Calculations on rhombohedral La4Zr2SiO12 (R-3, No. 148) with r2SCAN meta-GGA yield a volume of the unit cell (hexagonal axes, Z = 3) of 723.6 Å³ and a volume per atom of 12.69 Å³. Calculations on Hg2SnGeP4 (I-4) with B1WC yield a unit cell volume of 371.9 Å³ and a number of formula units Z of 2. With optPBE-vdW, we obtain for ScTi2InN (P4/mmm) a unit cell volume (5 atoms) of 79.31 Å³. With r2SCAN meta-GGA, we obtain for hexagonal magnesium cobalt silicide (Mg2Co3Si) (P6_3/mmc, No. 194) a conventional cell volume (Z = 2) of 158.3 Å³ and a volume per atom of 13.19 Å³. Calculations on ZnHfF6 (R-3) with DFT (PBE) yield a cell volume (hexagonal axes, 24 atoms) of 400.6 Å³. Calculations on tetragonal nickel rhodium phosphide (NiRhP) (P4/nmm, No. 129) with r²SCAN+rVV10 yield a unit cell volume of 70.50 Å³, a number of formula units Z of 2 and a volume per atom of 11.75 Å³. With DFT (PBEsol), we obtain for trigonal potassium ruthenium fluoride (K2RuF6) (P-3m1, No. 164) a conventional cell volume (Z = 1) of 131.6 Å³ and a volume per atom of 14.62 Å³. With DFT (PBEsol), we obtain for AgMo3 (P4/mmm) a unit-cell volume (4 atoms) of 63.00 Å³. With r2SCAN meta-GGA, we obtain for NbSbTe (P4/nmm) a unit-cell volume (6 atoms) of 143.5 Å³. With DFT (PBEsol), we obtain for tetragonal In2PSb (I-42d, No. 122) a conventional cell volume of 473.7 Å³ and a number of formula units Z of 4. With HSE06 hybrid DFT, we obtain for B-type Sc2O3 (C2/m) a conventional cell volume (30 atoms) of 330.9 Å³. With PET-MAD-S 1.6 (machine-learned potential), we obtain for rhombohedral NbSiC2 (R3m, No. 160) a volume of the conventional unit cell (hexagonal axes, Z = 3) of 146.3 Å³. Calculations on monoclinic Cd2Sn4S3Se3 (P2/m, No. 10) with DFT (PBEsol) yield a volume of the unit cell of 285.8 Å³, a number of atoms in the cell of 12 and a volume per atom of 23.82 Å³. With optB86b-vdW, we obtain for 2-MnP4 (P-1, No. 2) a volume of the unit cell of 145.4 Å³ and a number of atoms in the cell of 10. Calculations on monoclinic C5H6OS2 (P2_1, No. 4) with r²SCAN+D4 yield a volume of the conventional unit cell (Z = 2) of 330.1 Å³. Calculations on orthorhombic lithium gadolinium oxide (LiGdO2) (Pnma, No. 62) with DFT (PBE) yield a volume of the conventional unit cell of 210.4 Å³ and a number of formula units Z of 4. Calculations on orthorhombic BaAg2GeS4 (I222, No. 23) with PET-OMat-S (machine-learned potential) yield a cell volume (16 atoms) of 394.9 Å³. Calculations on Fe2Ni (P-3m1) with r2SCAN meta-GGA yield a unit cell volume of 34.49 Å³ and a number of atoms in the cell of 3. With r2SCAN meta-GGA, we obtain for tetragonal calcium magnesium palladium phosphide (CaMgPd5P2) (P4/mmm, No. 123) a unit cell volume of 141.9 Å³ and a number of formula units Z of 1. With HISS, we obtain for Zn4S3Te (Amm2) a cell volume V of 347.0 Å³ and a number of formula units Z of 2. With r2SCAN meta-GGA, we obtain for cubic Laves phase ZrCr2 a conventional cell volume (24 atoms) of 359.2 Å³. Calculations on Y2CoCuO6 (R-3) with DFT (PBEsol) yield a unit-cell volume (hexagonal axes, Z = 3) of 311.3 Å³. With DFT (PBE), we obtain for Cs3NiPb4 (Cmcm) a unit cell volume (32 atoms) of 1323 Å³. Calculations on tetragonal intermetallic V3Ta5 (P4/mmm, No. 123) with r2SCAN meta-GGA yield a conventional cell volume of 130.4 Å³ and a number of formula units Z of 1. With DFT (PBEsol), we obtain for LiSmAu2P2 (P-3m1) a cell volume V (6 atoms) of 106.6 Å³. Calculations on orthorhombic CrBr2F2 (Cmmm, No. 65) with r²SCAN+rVV10 yield a unit cell volume (10 atoms) of 195.0 Å³. With r2SCAN meta-GGA, we obtain for trigonal HgZn3S2Se2 (P3m1, No. 156) a unit-cell volume (8 atoms) of 181.4 Å³. Calculations on monoclinic PtPd2NiSi3Ge (Pm, No. 6) with PET-OMat-S (machine-learned potential) yield a cell volume of 118.5 Å³ and a number of formula units Z of 1. With r2SCAN meta-GGA, we obtain for NiPt3Si4 (P21/m) a unit cell volume of 229.1 Å³ and a number of formula units Z of 2. With r2SCAN meta-GGA, we obtain for Y4CuZn3 (P4/mmm) a conventional cell volume of 177.3 Å³ and a number of formula units Z of 1. With DFT (PBE), we obtain for Zn4TeSe3 (P-43m) a unit cell volume (8 atoms) of 200.3 Å³. Calculations on ScHfIr2 (I4/mmm) with PET-OMAD-S (machine-learned potential) yield a cell volume of 133.5 Å³ and a number of atoms in the cell of 8.